{"compound": "n = 3 Ruddlesden-Popper Ca4O10Ti3", "method": "r²SCAN", "bulk over shear modulus": 1.89, "longitudinal sound speed [km/s]": 8.53, "transverse sound speed [km/s]": 4.75, "mean sound speed [km/s]": 5.29, "Debye temperature [K]": 694, "minimum lattice thermal conductivity [W/(m K)]": 1.9}
{"compound": "Cs2KCuF6 (cesium potassium copper fluoride)", "space_group": "Fm-3m, cubic", "system": "under biaxial strain of -1.6% in the (111) plane", "method": "G0W0+BSE", "binding energy of the lowest direct exciton [eV]": 4.907, "energy of the lowest bright exciton [eV]": 4.798}